First-principles data

Q: What does r2SCAN+rVV10 give for trigonal Bi2Pb5S8 [P-3m1]?
A: The volume is 26.1 Å³/atom.

Q: What does PBE0 give for orthorhombic Ga6Ba2O11 [Pnnm]?
A: The volume is 13.6 Å³/atom.